## CoMgGe$_{2}$ (Cmcm, no. 63)
r²SCAN results
volume: 15.1 Å³/atom

## Mn$_{3}$TeO$_{6}$ (R-3, no. 148)
r²SCAN+U+rVV10 results
largest atomic moment: 4.18 μB
magnetisation: 0.00 T
lead of parallel spins over the best other order: -17 meV per magnetic atom

## Zn$_{2}$SeBr$_{2}$ (P-4m2, no. 115)
derived from a calculation of effective masses (r²SCAN on HSE06+D3's structure, without spin-orbit coupling) results
mean electron mass within the layers in r2SCAN: 0.23 mₑ

## KC$_{3}$ (P-3m1, no. 164)
r²SCAN results
magnetic moment: 0.00 μB/atom

## Mo$_{2}$Pb$_{3}$F$_{12}$ (P-6, no. 174)
r²SCAN results
magnetic moment: 0.00 μB/atom

## SnGaAg (R3m, no. 160)
PBE results
formation energy: 0.08 eV/atom

## ScAgSeS (R3m, no. 160)
HSE06 results
formation energy: -1.37 eV/atom

## delta-Ni$_{2}$Al$_{3}$ (P-3m1, no. 164), ε_[0001] = +2%, uniaxial
PBEsol results
remark: doubtful
energy relative to the unstrained cell: 4.755 meV/atom

## Co$_{2}$SrGe$_{2}$ (I4/mmm, no. 139)
PBE results
calculated band gap: 0.00 eV

## PtYP (P-6m2, no. 187)
HSE06 results
calculated band gap: 0.00 eV

## GdLiCl$_{4}$ (I4$_{1}$/a, no. 88)
PBE results
calculated band gap: 2.15 eV

## BeMnF4 (Cmcm), double counting: following, kelvin: 600
PBEsol+DMFT at 600 K, paramagnetic results
gap of the paramagnet by DMFT: 7.2 eV
paramagnet's largest lasting local moment along one axis by DMFT: 4.9 μB
largest instantaneous local moment along one axis by DMFT: 4.93 μB

## InFe$_{2}$V (Fm-3m, no. 225)
PET-OMAD-S (machine-learned potential) results
bulk modulus: 212 GPa

## FeYO$_{3}$ (R3c, no. 161)
r²SCAN+U results
largest atomic moment: 3.91 μB
magnetisation: 0.00 T
lead of parallel spins over the best other order: -204.6 meV per magnetic atom
experimental value: FeYO3 (orthorhombic perovskite, Pnma): saturation magnetisation = 0.0106 T (293 K, canted magnetic structure)

## VMoC$_{2}$ (P-3m1, no. 164)
PBEsol results
resistivity times mean free path, ρλ (in the basal plane): 7.271 10⁻¹⁶ Ω m²
resistivity times mean free path, ρλ (along c): 7.246 10⁻¹⁶ Ω m²

## LiGeBr3 (R3c)
r²SCAN results
magnetic moment: 0.00 μB/atom